First-principles data

Experimentally, Co2FeGe (Fm-3m) has a = 5.738 Å (298 K). Within vdW-DF3-opt2, Heusler Co$_{2}$FeGe is found to have a lattice constant a of 5.689 Å. Within r2SCAN+rVV10, orthorhombic LaBiF$_{6}$ [Amm2, #38] is found to have a volume of 13.6 Å³/atom. Within r²SCAN, tetragonal Ru$_{2}$NbSi [P4/mmm, #123] is found to have an elastic constant (C11) of 409 GPa, an elastic constant (C12) of 182 GPa, an elastic constant (C13) of 212 GPa, an elastic constant (C33) of 378 GPa, an elastic constant (C44) of 118 GPa and an elastic constant (C66) of 107 GPa. In experiments on AgGaTe2 (chalcopyrite, I-42d), the band gap is 1.32 eV (298 K, direct). Within r2SCAN+rVV10, tetragonal silver gallium telluride [P$\bar{4}$m2, #115] is found to have a calculated least direct gap of 0.09 eV and a calculated band gap with spin-orbit coupling of 0.00 eV. Within r²SCAN, Sr4LaZn5 [P4/mmm] is found to have a field gradient Vzz (La) of 4.16 ×10²¹ V/m², a field gradient's asymmetry (La) of 0.00, a quadrupole coupling size (La) of 20.7 MHz and a highest NQR line (La) of 4.44 MHz. ZnBeTe2 [Pmn21] was studied in r2SCAN and r2SCAN+rVV10 (remark: signs depend on the cell's orientation), where its electrons' part of the Pockels coefficient (r33) equals -2.44 pm/V, its electrons' part of the Pockels coefficient (r23) equals 0.75 pm/V, its electrons' part of the Pockels coefficient (r13) equals 0.72 pm/V, its electrons' part of the Pockels coefficient (r42) equals 0.76 pm/V and its electrons' part of the Pockels coefficient (r51) equals 0.71 pm/V. cubic BaSrAuAs [F$\bar{4}$3m, #216] (at the lattice parameters of BaSrAuSb) was studied in LDA, where its calculated smallest direct gap equals 0.751 eV. hexagonal YAuGa [P6$_{3}$/mmc, #194] was studied in r²SCAN, where its electrons per atom (filled shells, Y 4d) equals 2.0, its band centre from the Fermi level (filled shells, Y 4d) equals -2.73 eV, its electrons per atom (filled shells, Au 5d) equals 9.5, its band centre from the Fermi level (filled shells, Au 5d) equals -5.25 eV, its electrons per atom (filled shells, Ga 4s) equals 1.3 and its band centre from the Fermi level (filled shells, Ga 4s) equals -6.77 eV. Within HSE, tetragonal Nb$_{4}$Ir$_{4}$Ga$_{2}$BiSb [I$\bar{4}$, #82] is found to have a lowest optical phonon at the zone centre (negative if imaginary) of 94.91 cm⁻¹. Within r²SCAN, hexagonal ordered Mg$_{2}$NiGa$_{0.5}$Al$_{0.5}$ [P$\bar{6}$m2, #187] is found to have a resistivity times mean free path along worst axis of 34.9 ×10⁻¹⁶ Ω m². Hf2VMo2 [R-3m] was studied in GGA-PBEsol, where its lowest optical phonon at the zone centre (negative if imaginary) equals 123.2 cm⁻¹. Within r²SCAN, a neutral native calcium interstitial (Ca$_\text{i}$) in hexagonal CaPt$_{3}$Cu$_{2}$ [P6/mmm, #191] (calculated in a cell of 36 atoms) is found to have a largest shift of a host atom of 0.970 Å. monoclinic Rb$_{2}$LiLa(BO$_{3}$)$_{2}$ [P2$_{1}$/c, #14] was studied in r²SCAN, where its hole mass (along a) equals 2.1 m_e, its hole mass (along b) equals 6.0 m_e and its hole mass (normal to the ab plane) equals 7.2 m_e. monoclinic Ba$_{2}$Ho(BO$_{3}$)$_{2}$Cl [P2$_{1}$/m, #11] was studied in r²SCAN, where its elastic constant (C44) equals 28.7 GPa, its elastic constant (C55) equals 27.4 GPa, its elastic constant (C66) equals 42.7 GPa, its elastic constant (C15) equals -13.9 GPa, its elastic constant (C25) equals -9.3 GPa and its elastic constant (C35) equals -7.9 GPa. tetragonal ordered CdTe$_{0.2}$S$_{0.8}$ [I$\bar{4}$m2, #119] was studied in HSE06 + spin-orbit coupling, where its undoped Seebeck coefficient with scattering by density of states (900 K) equals -673 μV/K. Within r²SCAN, trigonal BaBiTaO$_{6}$ [P$\bar{3}$1c, #163] is found to have an elastic constant (C11) of 184 GPa, an elastic constant (C12) of 102 GPa, an elastic constant (C13) of 46.2 GPa, an elastic constant (C33) of 82.5 GPa, an elastic constant (C44) of 29.5 GPa and an elastic constant (C15) of 14.3 GPa.